First-principles data

| crystal | space group | system | functional | remark | result |
|---|---|---|---|---|---|
| calcium rhodium palladium antimonide (Ca2Rh3PdSb4) | No. 115 | - | r²SCAN | - | width of hyperbolic range 0.00 eV; mean interband ε2 from 800 to 2500 nm 34 |
| gallium aluminum phosphide (GaAl2P3) | No. 119 | ε_biax = +1% in the (001) plane | PET-MAD-S 1.6+D3(BJ) (machine-learned potential) | - | mean lattice thermal conductivity at 300 K 47.68 W/(m K); lattice thermal conductivity across the c axis at 300 K 54.41 W/(m K); mean lattice thermal conductivity at 300 K with a single isotope of each element 48.74 W/(m K) |
| cadmium iodate | No. 19 | - | r2SCAN+rVV10 | - | elastic constant (C44) 23.9 GPa; elastic constant (C55) 27.9 GPa; elastic constant (C66) 28.8 GPa |
| lithium lutetium manganese oxide (LiLuMnO3) | No. 63 | - | r2SCAN+U | - | field gradient Vzz (Li) 0.43 ×10²¹ V/m²; field gradient's asymmetry (Li) 0.03; quadrupole coupling size (Li) 0.412 MHz; highest NQR line (Li) 0.206 MHz; field gradient Vzz (Lu) 42.5 ×10²¹ V/m²; field gradient's asymmetry (Lu) 0.92 |
| barium lanthanum gallium oxide (BaLaGaO4) | No. 19 | p-type carriers | HSE06 + SOC | - | Seebeck coefficient at 600 K (doping 1e+18 per cm³) 762 μV/K; Seebeck coefficient at 600 K (doping 1e+19 per cm³) 564 μV/K; Seebeck coefficient at 600 K (doping 1e+20 per cm³) 367 μV/K; Seebeck coefficient at 600 K (doping 1e+21 per cm³) 183 μV/K |
| Pd2GeSb | P21/c | - | r²SCAN | - | resistivity times mean free path along worst axis 19.7 ×10⁻¹⁶ Ω m² |
| intermetallic Ta2VPt | No. 131 | - | r²SCAN | - | interband ε2 (3 eV) 17; interband ε2 (5 eV) 11 |
| intermetallic HfAu6Zn6 | No. 191 | - | r²SCAN | - | resistivity times mean free path along worst axis 31.7 ×10⁻¹⁶ Ω m² |
| intermetallic Mg5Ga4Bi | No. 123 | - | r²SCAN | - | permittivity at 633 nm (ε1) -24; permittivity at 633 nm (ε2) 4.5 |
| Si0.5La0.25Zr0.25Ox glass | - | - | r2SCAN+rVV10 | a learned potential made the glass | Cahill-Pohl minimum thermal conductivity at 300 K 0.95 W/(m K); Cahill-Pohl minimum thermal conductivity at high temperature 1.1 W/(m K); longitudinal speed of sound 5.28 km/s; transverse speed of sound 2.84 km/s |
| TlSrTeBr | No. 160 | - | r2SCAN+rVV10 shifted to the HSE06 gap | - | theoretical onset above band gap 0.25 eV; onset of direct absorption at 10 per μm 3.44 eV; direct absorption at 589 nm 0.00 per μm; efficiency of an ideal solar cell 0.5 μm thick by direct absorption 5.7 % |
| Sc2Se3 | R-3c | - | r²SCAN | - | distance to the next valence band 0.03 eV |
| pyrite-type GeN2 | No. 205 | V_Ge, in equilibrium with the host's decomposition products | r2SCAN with HSE06 band edges | - | formation energy with Fermi level at valence band top (charge -1) 7.31 eV; formation energy with Fermi level at valence band top (charge -3) 9.37 eV; formation energy with Fermi level at valence band top (charge -4) 11.19 eV |
| B2 RhAl | Pm-3m | - | r²SCAN | - | bulk modulus 216 GPa |
| calcium indium sulfide (Ca2In2S5) | No. 164 | p-type carriers | r2SCAN + SOC | The undoped crystal's own electrons and holes change the coefficient by 10 μV/K or more up to 10¹⁸ per cm³ at 900 K, and the second set's often at heavier doping and lower temperature too. Those values hang on the gap, and on giving electrons and holes the same relaxation time. r2SCAN usually makes a gap too narrow. HSE06 gives these bands a gap of 1.64 eV | Seebeck coefficient at 300 K (doping 1e+18 per cm³) 537 μV/K; Seebeck coefficient at 300 K (doping 1e+19 per cm³) 341 μV/K; Seebeck coefficient at 300 K (doping 1e+20 per cm³) 168 μV/K; Seebeck coefficient at 300 K (doping 1e+21 per cm³) 35 μV/K |
| C14 Laves phase Mg2Cu3Si | - | - | r²SCAN | - | theoretical band gap 0.00 eV |